{"formula": "Sr3Ge2O7", "sg": "I4/mmm", "case": "temperature: 300, mass of: Ge, mass: 47.9", "xc": "Boltzmann equation in r2SCAN, with Ge's mass set to 47.9", "off-diagonal share of the phonon thermal conductivity at 300 K from r2SCAN Boltzmann transport with one atomic species assigned a different mass [%]": 6.59, "r2SCAN BTE 4ph share of heat-carrying phonon scattering at T = 300 K with mass substitution on one element [%]": 6.0, "phonon mean free path at 50% cumulative lattice thermal conductivity at 300 K (BTE, r2SCAN, one element's mass changed) [nm]": 30.2, "BTE-calculated LTC along the a axis at 300 K using r2SCAN with one element assigned a different mass [W m⁻¹ K⁻¹]": 9.64, "r2SCAN lattice thermal conductivity κ_lat in the b direction at 300 K from the Boltzmann transport equation with one element's mass altered [W m⁻¹ K⁻¹]": 9.64, "κph ∥ c (300 K, phonon BTE, DFT-r2SCAN, modified mass for one element) [W m⁻¹ K⁻¹]": 5.39}
{"formula": "Ta₂Ni₃S₈", "sg": "Pbam", "case": "temperature: 300, mass of: S, mass: 79.0", "xc": "Boltzmann equation in r2SCAN, with S's mass set to 79", "off-diagonal share of the phonon thermal conductivity at 300 K from r2SCAN Boltzmann transport with one atomic species assigned a different mass [%]": 0.87, "r2SCAN BTE 4ph share of heat-carrying phonon scattering at T = 300 K with mass substitution on one element [%]": 4.1, "phonon mean free path at 50% cumulative lattice thermal conductivity at 300 K (BTE, r2SCAN, one element's mass changed) [nm]": 77.3, "BTE-calculated LTC along the a axis at 300 K using r2SCAN with one element assigned a different mass [W m⁻¹ K⁻¹]": 4.37, "r2SCAN lattice thermal conductivity κ_lat in the b direction at 300 K from the Boltzmann transport equation with one element's mass altered [W m⁻¹ K⁻¹]": 3.40, "κph ∥ c (300 K, phonon BTE, DFT-r2SCAN, modified mass for one element) [W m⁻¹ K⁻¹]": 25.58}